Calculations on Fm-3m Cu(100) on P63/mmc MoTe2(0001) with r²SCAN+rVV10 yield a minimum distance across the interface d_min of 2.61 Å and an interfacial dipole shift of 0.322 eV.

With r2SCAN, we obtain for trigonal lithium strontium germanate (P3_121) a mh* (ab plane) of 3.4 mₑ and an effective mass of holes in the c direction of 11 mₑ.